Computed values

| compound | symmetry | method | result | observed |
|---|---|---|---|---|
| HfZr2Ir2PdAl3 | Amm2 | r²SCAN | hafnium 5d density of states at the Fermi energy per eV per hafnium atom 0.43; zirconium 4d density of states at the Fermi energy per eV per zirconium atom 0.51; iridium 5d density of states at the Fermi energy per eV per iridium atom 0.41; palladium 4d density of states at the Fermi energy per eV per palladium atom 0.12; aluminum 3p density of states at the Fermi energy per eV per aluminum atom 0.31 | - |
| 1T-molybdenum(IV) selenide | - | r²SCAN | reflectivity R(λ = 589 nm) 43.52 %; refractive index at 589 nm 2.660; optical extinction coefficient at a wavelength of 589 nm 2.333; refractive index at 193 nm 1.486; optical extinction coefficient at a wavelength of 193 nm 1.852 | MoSe2 (2H, P63/mmc): refractive index = 4.8 (at 630 nm, Kramers-Kronig reflectivity) |